crystal & space group & method & result \\
\hline
monoclinic LaY$_3$S$_6$ & P2$_1$/m & r2SCAN & vibrational free energy F$_{vib}$ at T = 50 K 35 meV atom⁻¹; vibrational free energy F$_{vib}$ at T = 100 K 32 meV atom⁻¹; vibrational free energy F$_{vib}$ at T = 200 K 16 meV atom⁻¹; vibrational free energy F$_{vib}$ at T = 298 K -11 meV atom⁻¹; vibrational free energy F$_{vib}$ at T = 600 K -135 meV atom⁻¹; vibrational free energy F$_{vib}$ at T = 1000 K -360 meV atom⁻¹ \\
rhombohedral NiCo$_4$VS$_8$ & R3m & r2SCAN & vibrational free energy F$_{vib}$ at T = 50 K 51 meV atom⁻¹; vibrational free energy F$_{vib}$ at T = 100 K 50 meV atom⁻¹; vibrational free energy F$_{vib}$ at T = 200 K 41 meV atom⁻¹; vibrational free energy F$_{vib}$ at T = 298 K 23 meV atom⁻¹; vibrational free energy F$_{vib}$ at T = 600 K -73 meV atom⁻¹; vibrational free energy F$_{vib}$ at T = 1000 K -257 meV atom⁻¹ \\
Ba2GeSe2S2 & P21/m & r2SCAN+rVV10 & vibrational free energy F$_{vib}$ at T = 50 K 27 meV atom⁻¹; vibrational free energy F$_{vib}$ at T = 100 K 22 meV atom⁻¹; vibrational free energy F$_{vib}$ at T = 200 K -3 meV atom⁻¹; vibrational free energy F$_{vib}$ at T = 298 K -38 meV atom⁻¹; vibrational free energy F$_{vib}$ at T = 600 K -188 meV atom⁻¹; vibrational free energy F$_{vib}$ at T = 1000 K -446 meV atom⁻¹ \\
Mg3P2 & Ia-3 & r2SCAN & vibrational free energy F$_{vib}$ at T = 50 K 45 meV atom⁻¹; vibrational free energy F$_{vib}$ at T = 100 K 44 meV atom⁻¹; vibrational free energy F$_{vib}$ at T = 200 K 32 meV atom⁻¹; vibrational free energy F$_{vib}$ at T = 298 K 12 meV atom⁻¹; vibrational free energy F$_{vib}$ at T = 600 K -93 meV atom⁻¹; vibrational free energy F$_{vib}$ at T = 1000 K -289 meV atom⁻¹ \\
wurtzite-derived Zn$_2$PN$_3$ & - & r2SCAN & vibrational free energy F$_{vib}$ at T = 50 K 87 meV atom⁻¹; vibrational free energy F$_{vib}$ at T = 100 K 86 meV atom⁻¹; vibrational free energy F$_{vib}$ at T = 200 K 79 meV atom⁻¹; vibrational free energy F$_{vib}$ at T = 298 K 66 meV atom⁻¹; vibrational free energy F$_{vib}$ at T = 600 K -6 meV atom⁻¹; vibrational free energy F$_{vib}$ at T = 1000 K -154 meV atom⁻¹ \\
monoclinic C$_4$H$_4$O$_4$N$_2$ & P2$_1$/c & r2SCAN+rVV10 & vibrational free energy F$_{vib}$ at T = 50 K 180 meV atom⁻¹; vibrational free energy F$_{vib}$ at T = 100 K 178 meV atom⁻¹; vibrational free energy F$_{vib}$ at T = 200 K 170 meV atom⁻¹; vibrational free energy F$_{vib}$ at T = 298 K 158 meV atom⁻¹; vibrational free energy F$_{vib}$ at T = 600 K 99 meV atom⁻¹ \\
orthorhombic bromine mononitrate (NO$_3$Br) & P2$_1$2$_1$2$_1$ & r2SCAN+rVV10 & vibrational free energy F$_{vib}$ at T = 50 K 91 meV atom⁻¹; vibrational free energy F$_{vib}$ at T = 100 K 88 meV atom⁻¹; vibrational free energy F$_{vib}$ at T = 200 K 73 meV atom⁻¹; vibrational free energy F$_{vib}$ at T = 298 K 52 meV atom⁻¹; vibrational free energy F$_{vib}$ at T = 600 K -44 meV atom⁻¹; vibrational free energy F$_{vib}$ at T = 1000 K -222 meV atom⁻¹ \\
Mg3MnSe4 & Pmn21 & r2SCAN+rVV10 & vibrational free energy F$_{vib}$ at T = 50 K 33 meV atom⁻¹; vibrational free energy F$_{vib}$ at T = 100 K 29 meV atom⁻¹; vibrational free energy F$_{vib}$ at T = 200 K 9 meV atom⁻¹; vibrational free energy F$_{vib}$ at T = 298 K -21 meV atom⁻¹; vibrational free energy F$_{vib}$ at T = 600 K -155 meV atom⁻¹; vibrational free energy F$_{vib}$ at T = 1000 K -392 meV atom⁻¹ \\
monoclinic EuPSe$_3$ & P2$_1$/c & r2SCAN+rVV10 & vibrational free energy F$_{vib}$ at T = 50 K 31 meV atom⁻¹; vibrational free energy F$_{vib}$ at T = 100 K 25 meV atom⁻¹; vibrational free energy F$_{vib}$ at T = 200 K 2 meV atom⁻¹; vibrational free energy F$_{vib}$ at T = 298 K -33 meV atom⁻¹; vibrational free energy F$_{vib}$ at T = 600 K -179 meV atom⁻¹; vibrational free energy F$_{vib}$ at T = 1000 K -433 meV atom⁻¹ \\
rhombohedral calcium hafnium oxide (CaHfO$_3$) & R$\bar{3}$ & r2SCAN & vibrational free energy F$_{vib}$ at T = 50 K 62 meV atom⁻¹; vibrational free energy F$_{vib}$ at T = 100 K 61 meV atom⁻¹; vibrational free energy F$_{vib}$ at T = 200 K 52 meV atom⁻¹; vibrational free energy F$_{vib}$ at T = 298 K 35 meV atom⁻¹; vibrational free energy F$_{vib}$ at T = 600 K -54 meV atom⁻¹; vibrational free energy F$_{vib}$ at T = 1000 K -227 meV atom⁻¹ \\
monoclinic VSF$_3$ & P2$_1$/c & r2SCAN+U & vibrational free energy F$_{vib}$ at T = 50 K 52 meV atom⁻¹; vibrational free energy F$_{vib}$ at T = 100 K 50 meV atom⁻¹; vibrational free energy F$_{vib}$ at T = 200 K 37 meV atom⁻¹; vibrational free energy F$_{vib}$ at T = 298 K 15 meV atom⁻¹; vibrational free energy F$_{vib}$ at T = 600 K -90 meV atom⁻¹; vibrational free energy F$_{vib}$ at T = 1000 K -286 meV atom⁻¹ \\
HgZnSe2 & I-42d & r2SCAN+rVV10 & vibrational free energy F$_{vib}$ at T = 50 K 22 meV atom⁻¹; vibrational free energy F$_{vib}$ at T = 100 K 14 meV atom⁻¹; vibrational free energy F$_{vib}$ at T = 200 K -14 meV atom⁻¹; vibrational free energy F$_{vib}$ at T = 298 K -53 meV atom⁻¹; vibrational free energy F$_{vib}$ at T = 600 K -218 meV atom⁻¹; vibrational free energy F$_{vib}$ at T = 1000 K -496 meV atom⁻¹ \\
monoclinic antimonic oxide (Sb$_2$O$_5$) & C2/c & r2SCAN & vibrational free energy F$_{vib}$ at T = 50 K 75 meV atom⁻¹; vibrational free energy F$_{vib}$ at T = 100 K 74 meV atom⁻¹; vibrational free energy F$_{vib}$ at T = 200 K 67 meV atom⁻¹; vibrational free energy F$_{vib}$ at T = 298 K 53 meV atom⁻¹; vibrational free energy F$_{vib}$ at T = 600 K -24 meV atom⁻¹; vibrational free energy F$_{vib}$ at T = 1000 K -180 meV atom⁻¹ \\
K3NpO4(O2) & P21/c & r2SCAN & vibrational free energy F$_{vib}$ at T = 50 K 51 meV atom⁻¹; vibrational free energy F$_{vib}$ at T = 100 K 48 meV atom⁻¹; vibrational free energy F$_{vib}$ at T = 200 K 32 meV atom⁻¹; vibrational free energy F$_{vib}$ at T = 298 K 8 meV atom⁻¹; vibrational free energy F$_{vib}$ at T = 600 K -105 meV atom⁻¹; vibrational free energy F$_{vib}$ at T = 1000 K -312 meV atom⁻¹ \\
rhombohedral BaMn(BO$_3$)$_2$ & R$\bar{3}$ & r2SCAN+U & vibrational free energy F$_{vib}$ at T = 50 K 96 meV atom⁻¹; vibrational free energy F$_{vib}$ at T = 100 K 95 meV atom⁻¹; vibrational free energy F$_{vib}$ at T = 200 K 87 meV atom⁻¹; vibrational free energy F$_{vib}$ at T = 298 K 74 meV atom⁻¹; vibrational free energy F$_{vib}$ at T = 600 K 2 meV atom⁻¹; vibrational free energy F$_{vib}$ at T = 1000 K -144 meV atom⁻¹ \\
scheelite-type barium tungsten oxide & I4$_1$/a & r2SCAN & vibrational free energy F$_{vib}$ at T = 50 K 63 meV atom⁻¹; vibrational free energy F$_{vib}$ at T = 100 K 60 meV atom⁻¹; vibrational free energy F$_{vib}$ at T = 200 K 45 meV atom⁻¹; vibrational free energy F$_{vib}$ at T = 298 K 22 meV atom⁻¹; vibrational free energy F$_{vib}$ at T = 600 K -85 meV atom⁻¹; vibrational free energy F$_{vib}$ at T = 1000 K -281 meV atom⁻¹ \\